Computed values

Formula & Space group & System & Method & Remark & Result \\
\hline
FrCmPo$_{2}$ & R$\bar{3}$m & - & r2SCAN+rVV10 shifted to the HSE06 gap & - & ordinary refractive index at 589 nm 3.45; n (E ∥ c, λ = 589 nm) 3.10 \\
CuTlNaI$_{3}$ & P2$_{1}$/m & - & r2SCAN+rVV10 & - & V$_{zz}$ at the Na nucleus -0.125 ×10²¹ V/m²; (V$_{xx}$ − V$_{yy}$)/V$_{zz}$ at the Na site 0.57; Na NQCC (absolute value) 0.313 MHz; highest-frequency Na NQR line 0.165 MHz; V$_{zz}$ at the Tl nucleus 5.25 ×10²¹ V/m²; (V$_{xx}$ − V$_{yy}$)/V$_{zz}$ at the Tl site 0.82 \\
K4Au7Ge2 & R-3m & - & r2SCAN meta-GGA & - & 11 component of the elastic stiffness tensor in Voigt notation 58.5 GPa; 12 component of the elastic stiffness tensor in Voigt notation 34.3 GPa; 13 component of the elastic stiffness tensor in Voigt notation 41.3 GPa; 33 component of the elastic stiffness tensor in Voigt notation 78.7 GPa; 44 component of the elastic stiffness tensor in Voigt notation 16.6 GPa; 14 component of the elastic stiffness tensor in Voigt notation -6.3 GPa \\
Ni$_{3}$Mn$_{2}$P & R$\bar{3}$m & - & r2SCAN meta-GGA & - & interband ε$_{2}$ at 3 eV 15; interband ε$_{2}$ at 5 eV 6.6 \\
TaNb3Mn8Sn4 & Pm-3m & - & DFT (PBEsol) & - & modulus of rigidity 106 GPa; elastic modulus 273 GPa \\
Li4TaNb3O12 & R3 & W on Ta's site & HSE06 hybrid DFT & further charges may be stable & zero-phonon line (ZPL) for hole capture at q = 0 4.16 eV; E$_{rel}$ (h⁺ capture at q = 0) 0.97 eV; mean phonon energy E$_{ph}$ for capture of a hole by the 0 charge state 86 meV; lower bound on the electron–phonon coupling strength (Huang–Rhys S) for hole capture at defect charge 0 11.3; classical activation barrier to radiationless hole capture at a centre of charge 0 2.62 eV; luminescence band maximum for radiative capture of a hole by the defect with charge 0 3.19 eV \\
Ti$_{3}$Fe$_{4}$Si & Im$\bar{3}$m & at 10 GPa & HSE06 hybrid DFT & - & calculated E$_{g}$ 0.00 eV \\
Nb$_{2}$K$_{4}$O$_{7}$ & C2/m & - & r2SCAN meta-GGA & - & distance to the convex hull 53 meV/atom; cohesive energy per atom 5.27 eV atom⁻¹; ρ 2.98 g/cm^3 \\
Be$_{2}$RhMn & Fm$\bar{3}$m & - & r2SCAN meta-GGA & - & bulk modulus K 176 GPa \\
RuLiF$_{5}$ & C2/c & - & r2SCAN meta-GGA & - & shortest Li–F distance 1.87 Å; shortest Ru–F distance 1.87 Å \\
ZnMg$_{2}$Te$_{3}$ & Cc & - & r2SCAN and r2SCAN+rVV10 & - & high-frequency dielectric constant 5.76; ionic dielectric constant 2.41; real part of the refractive index 2.40; double refraction 0.012; sub-bandgap reflectance 0.170; electronic polarizability α$_{e}$ 27.8 Å³ per formula unit \\
HfCaSi$_{2}$O$_{7}$ & C2 & - & r2SCAN meta-GGA & - & B/G 2.20; speed of longitudinal sound waves 7.17 km/s; shear sound velocity 3.81 km/s; Debye velocity 4.26 km/s; Debye temperature T$_{D}$ 549 K; κ$_{ph}$,min 1.5 W/(m·K) \\
Zn$_{4}$Ni$_{2}$Ir & I4/mmm & - & vdW-DF-C09 & - & electronic density of states near the Fermi level (within about 0.4 eV) 0.361 states/eV per atom \\
TiTa4W3 & Pmmm & - & r2SCAN meta-GGA & - & DOS at E$_{F}$ 0.84 per eV per atom \\
Zn$_{2}$Au$_{2}$Pd & R$\bar{3}$m & - & HSE06 hybrid DFT & doubtful: it includes the strain energy of another functional's geometry & formation energy from the elements -0.39 eV atom⁻¹ \\
Fm-3m NaBr(100) on I-42d AgAlSe2(101), fit 3 & - & - & r2SCAN+rVV10 with HSE06 band edges & - & VBO (NaBr relative to AgAlSe$_{2}$) -1.37 eV; CBO (NaBr relative to AgAlSe$_{2}$) 1.66 eV \\
Co$_{5}$MoTi$_{6}$ & Immm & - & r2SCAN meta-GGA & - & magnetisation μ$_{0M}$ 0.22 T; Fermi-level spin polarization 60 % \\
MnPtS4 & C2/m & - & r2SCAN+rVV10 & - & Mn a-axis RMS displacement at 298 K 0.101 Å; root mean square displacement (RMSD) of Mn along the crystallographic b axis at 298 K 0.075 Å; rms vibrational amplitude of manganese in the c direction at 298 K 0.079 Å; Pt a-axis RMS displacement at 298 K 0.088 Å; root mean square displacement (RMSD) of Pt along the crystallographic b axis at 298 K 0.060 Å; rms vibrational amplitude of platinum in the c direction at 298 K 0.068 Å \\
Ag$_{7}$CaF$_{12}$ & Immm & - & r2SCAN meta-GGA & - & Ag 4d partial density of states at the Fermi level per eV per Ag atom 0.35; Ca 3d partial density of states at the Fermi level per eV per Ca atom 0.012; F 2p partial density of states at the Fermi level per eV per F atom 0.10 \\
CoZn7 & Fm-3m & - & r2SCAN meta-GGA & - & shortest Co–Zn distance 2.66 Å; minimum Zn–Zn interatomic distance 2.66 Å \\
SnAg$_{2}$Te$_{2}$S & Cmc2$_{1}$ & interstitial H, in the growth that favours it most & r2SCAN+rVV10 with HSE06 band edges & further charges may be stable & energy of formation for net charge +1 with the electron chemical potential at the VBM 1.07 eV; energy of formation for net charge 0 with the electron chemical potential at the VBM 1.54 eV; energy of formation for net charge -1 with the electron chemical potential at the VBM 1.91 eV \\
Bi$_{4}$Au$_{3}$CuBa$_{2}$ & P$\bar{4}$m2 & - & r2SCAN+rVV10 & - & DOS at E$_{F}$ 0.34 per eV per atom \\
SnTiZr$_{2}$O$_{8}$ & P2 & CB electrons & HSE06 with spin–orbit coupling & - & maximum S²σ/τ at 300 K 16 ×10¹⁰ W/(m K² s); maximum S²σ/τ at 600 K 30 ×10¹⁰ W/(m K² s); maximum S²σ/τ at 900 K 36 ×10¹⁰ W/(m K² s) \\
Ga$_{2}$CuPd$_{4}$Y & R$\bar{3}$m & - & r2SCAN meta-GGA & - & bare conduction-electron plasma energy E$_{p}$ 5.50 eV; unscreened plasma energy (minimum over polarisation directions) 4.23 eV; lowest plasmon frequency 12.33 eV; −ε′/ε″ (633 nm) 0.69; solar absorptance α$_{s}$ (opaque) 34 %; luminous transmittance T$_{lum}$ for a 10 nm thin film 38 % \\